Simulation summary

Crystal	Symmetry	System	Theory	Remark	Result
cubic perovskite SrTaO3	Pm-3m	interstitial He	DFT (r2SCAN)	-	interstitial helium binding energy -1.53 eV; V(host + one He atom) − V(host) 3.4 Å³; He-induced change in net cell magnetic moment (one atom added) 0.00 μ_B
trigonal Au₂MgScZn₂	P-3m1, #164	-	DFT (r2SCAN)	-	CIELAB lightness 77; CIELAB red-green coordinate a* 6; b* 3; CIE 1976 a,b chroma 6
cubic AgCeCl₆Fr₂	Fm-3m, #225	-	hybrid DFT (HSE06)	-	calculated band-gap energy 4.71 eV
amorphous Fe₆₇B₂₀Hf₁₃	-	-	DFT (r2SCAN)	a learned potential made the glass; this method failed its lab check	lattice thermal conductivity at 300 K 0.61 W/m·K